Calculated properties

According to PBEsol+DMFT at 600 K, paramagnetic, MgCdFe4O8 (F-43m, No. 216) has a largest instantaneous local magnetic moment along one axis from DMFT of 4.75 μ_B, a largest long-lived local moment along one axis in paramagnetic DMFT of 4.7 μ_B and a paramagnetic DFT+DMFT gap of 4.1 eV. According to PBEsol+DMFT at 600 K, paramagnetic, CuMn2O6 (P-31m, No. 162) has a largest instantaneous local magnetic moment along one axis from DMFT of 2.70 μ_B, a largest long-lived local moment along one axis in paramagnetic DMFT of 2.2 μ_B and a DMFT gap in the paramagnetic phase of 0.0 eV. At the PBEsol+DMFT at 600 K, paramagnetic level, Lu2MnS4 (Fd-3m, No. 227) shows a largest instantaneous local magnetic moment along one axis from DMFT of 4.80 μ_B, a largest long-lived local moment along one axis in paramagnetic DMFT of 4.8 μ_B and a paramagnetic DFT+DMFT gap of 2.2 eV. At the PBEsol+DMFT at 600 K, paramagnetic level, NaAgMnI4 (I-4, No. 82) shows a largest instantaneous local magnetic moment along one axis from DMFT of 4.85 μ_B, a largest long-lived local moment along one axis in paramagnetic DMFT of 4.8 μ_B and a paramagnetic DFT+DMFT gap of 3.3 eV. According to PBEsol+DMFT at 600 K, paramagnetic, Ba2NiTeO6 (R-3m, No. 166) has a largest instantaneous local magnetic moment along one axis from DMFT of 1.91 μ_B, a largest long-lived local moment along one axis in paramagnetic DMFT of 1.9 μ_B and a paramagnetic DFT+DMFT gap of 2.9 eV. At the PBEsol+DMFT at 600 K, paramagnetic level, hexagonal perovskite rubidium cobalt trichloride shows a largest instantaneous local magnetic moment along one axis from DMFT of 2.89 μ_B, a largest long-lived local moment along one axis in paramagnetic DMFT of 2.9 μ_B and a paramagnetic DFT+DMFT gap of 4.1 eV. According to PBEsol+DMFT at 600 K, paramagnetic, Cs3CoCl5 (I4/mcm, No. 140) has a largest instantaneous local magnetic moment along one axis from DMFT of 2.89 μ_B, a largest long-lived local moment along one axis in paramagnetic DMFT of 2.9 μ_B and a paramagnetic DFT+DMFT gap of 4.5 eV. According to PBEsol+DMFT at 600 K, paramagnetic, double perovskite Ca2CrSbO6 has a largest instantaneous local magnetic moment along one axis from DMFT of 3.07 μ_B, a largest long-lived local moment along one axis in paramagnetic DMFT of 2.9 μ_B and a paramagnetic DFT+DMFT gap of 2.3 eV. At the PBEsol+DMFT at 600 K, paramagnetic level, CrRuBr6 (P2/c, No. 13) shows a largest instantaneous local magnetic moment along one axis from DMFT of 3.34 μ_B and a largest long-lived local moment along one axis in paramagnetic DMFT of 3.2 μ_B.